DFT results

At the r2SCAN+rVV10 level, orthorhombic Cs2Br3Cl3 (space group #26) shows an energy of formation of -1.28 eV/atom. According to DD-r2SCANH with spin-orbit coupling, monoclinic AcBO3 (space group #11) has a calculated band gap of 7.64 eV. At the SCAN level, Al2AsP (space group P-4m2) shows an energy of mixing from AlP and AlAs in the F-43m structure of 7.248 meV/atom. According to r2SCAN+rVV10, LiTh2N3 (space group Immm) has a density of 8.59 g/cm³ and a cohesive energy of 6.40 eV/atom.